MACE-MPA-0 (machine-learned potential) gives MoNiSi4 in R-3m (remark: doubtful: it relaxed to a cell whose proportions differ from the given one's by over 8%) a conventional cell volume (hexagonal axes, 18 atoms) of 255.2 Å³ and a volume per atom of 14.18 Å³. PBE predicts that Ga1 Sc2 Zn1 in Fm-3m has a unit cell volume of 300.8 Å³ and a number of formula units Z of 4. r2SCAN+rVV10 predicts that In8SnBi6 in R-3 has a unit cell volume (hexagonal axes) of 1407 Å³ and a number of atoms in the cell of 45. PBE+D3(BJ) predicts that NiPS3 in C2/m (remark: not the ground state) has a unit cell volume of 355.1 Å³ and a number of atoms in the cell of 20. r2SCAN predicts that Co7 Ge6 Sc4 in Im-3m has a unit cell volume (34 atoms) of 475.7 Å³. HSE06 gives Ga1 Nb1 Zr1 in I4/mmm a cell volume V (12 atoms) of 225.6 Å³ and a volume per atom of 18.80 Å³. r2SCAN gives Hf4 Li1 N5 in I4/m a volume of the unit cell of 224.8 Å³, a number of atoms in the cell of 20 and a volume per atom of 11.24 Å³. PBEsol predicts that Ga2 La1 O6 Y1 in I-42m has a unit cell volume of 224.7 Å³, a number of formula units Z of 2 and a volume per atom of 11.24 Å³. HSE12 predicts that Mg1 Pb2 Sn2 Te5 in Imm2 has a conventional cell volume (Z = 2) of 639.8 Å³ and a volume per atom of 31.99 Å³. PBEsol gives Hg1 Li2 S2 Sn1 Te2 in Ama2 a conventional cell volume (32 atoms) of 869.3 Å³. HSE06 gives Ag3 Ca1 Si2 in Cmmm a volume of the unit cell of 227.7 Å³ and a number of formula units Z of 2. PET-OMAD-S (machine-learned potential) gives Zn1 Zr3 in Pm-3n a volume of the unit cell of 159.1 Å³ and a number of formula units Z of 2.